* tetragonal cesium monosilicide (CsSi) [I4_1/acd]: r2SCAN modulus of rigidity (G) 8 GPa, modulus of elasticity in tension 22 GPa
* Mn3Ni9Ga3Al [Pm-3m]: r2SCAN bare conduction-electron plasma energy Ep 5.61 eV, lowest plasmon energy 15.52 eV, solar absorptance of an opaque sample 40 %, daylight transmittance of a 10 nm film 28 %, mean interband ε″ (800–2500 nm) 14
* monoclinic AuCd2Na3O6 [C2/m]: r2SCAN average Bader volume of Na 8.1 Å^3, average Bader volume of Cd 14.7 Å^3, average Bader volume of Au 12.3 Å^3, average Bader volume of O 14.0 Å^3
* cubic palladium monotelluride (PdTe) [Fm-3m]: r2SCAN elastic stiffness C11 209 GPa, elastic stiffness C12 49.0 GPa, elastic stiffness C44 9.3 GPa
* cubic InPt4Pr [F-43m]: r2SCAN praseodymium electric field gradient (Vzz) 0.00 ×10²¹ V/m², indium electric field gradient (Vzz) 0.00 ×10²¹ V/m²
* Ni8Pd [I4/mmm]: r2SCAN real part of the dielectric constant at a wavelength of 633 nm -19, imaginary permittivity ε″ at 633 nm 22
* monoclinic Cu3Mn4Y2C3 [C2/c]: r2SCAN maximum ρλ over the transport axes 80.2 ×10⁻¹⁶ Ω m²
* monoclinic strontium orthogermanate (Sr2GeO4) [P2_1/c], N substitutional on O, site 4e at 0.28 0.52 0.06, in the growth that favours it most: r²SCAN with HSE06 band edges ΔEf(q = +3) with the Fermi energy at the VBM -1.46 eV, ΔEf(q = +2) with the Fermi energy at the VBM -0.96 eV, ΔEf(q = 0) with the Fermi energy at the VBM 2.26 eV, ΔEf(q = -1) with the Fermi energy at the VBM 5.30 eV
* hexagonal Au3YbB2 [P6/mmm]: r2SCAN V/N 15 Å^3/atom
* tetragonal AgTi2 [I4/mmm], at 600 K: r2SCAN median speed of heat-carrying phonons along the lowest-κ direction 2.4 km/s, median lifetime of heat-carrying phonons along the direction of lowest thermal conductivity 5.2 ps
* rhombohedral BaGeB2O6 [R-3]: r2SCAN nearest-neighbour B–O distance 1.38 Å, nearest-neighbour Ge–O distance 1.89 Å, nearest-neighbour Ba–O distance 2.71 Å
* PrMg2 (111)/CsAgO (100): r²SCAN+rVV10 with HSE06 band edges (remark: this method failed a lab check: a barrier's change between two metals on one substrate; 4f levels left out) Schottky barrier height for electrons 0.06 eV, Schottky barrier height for holes 2.67 eV
* NiS (10-11)/BiNbO4 (010) interface: r²SCAN+rVV10 d_min (film–substrate) 1.93 Å
* rhombohedral Co8MnTi2Hf [R3m]: r2SCAN N(EF) including spin-orbit coupling 0.79 per eV per atom, cohesive energy including spin-orbit coupling 4.88 eV/atom
* monoclinic C2H12GaN2O11P3 [Cc]: r²SCAN+rVV10 elastic stiffness C46 -1.4 GPa
* delafossite copper indium oxide [R-3m], +1.5% uniaxial strain along [11-20]: r2SCAN softest optical mode frequency at q = 0 (negative if unstable) 127.1 1/cm
* hexagonal PtPrSb [P6_3mc]: r2SCAN nearest-neighbour Pt–Sb distance 2.65 Å, nearest-neighbour Pr–Pt distance 3.19 Å
* Ti8CN2 [C2/m]: r2SCAN magnetic moment 0.0 μ_B/atom
* orthorhombic RhLi2Cs2O4 [Immm], +2% biaxial strain in the (001) plane: r2SCAN V/N 17 Å^3/atom
* monoclinic BiScSe3 [P2_1/m]: SevenNet-l3i5 (machine-learned potential) softest optical mode frequency at q = 0 (negative if unstable) 35.69 1/cm
* monoclinic CrNa4SbO6 [C2]: r²SCAN+U elastic stiffness C46 6.0 GPa
* rhombohedral Sn2CaBaO6 [R32]: HSE06 formation enthalpy -2.3 eV/atom
* monoclinic SnBa5Te6 [C2/m], Ba vacancy, site 2a at 0 0 0, in the growth that favours it most: r²SCAN+rVV10 with HSE06 band edges (remark: further charges may be stable) ΔEf(q = 0) with the Fermi energy at the VBM 2.08 eV, ΔEf(q = -1) with the Fermi energy at the VBM 2.26 eV, ΔEf(q = -2) with the Fermi energy at the VBM 2.84 eV
* monoclinic HgSrRb2Cl6 [P2_1/c]: r²SCAN+rVV10 nearest-neighbour Hg–Cl distance 2.64 Å, nearest-neighbour Sr–Cl distance 2.84 Å, nearest-neighbour Rb–Cl distance 3.26 Å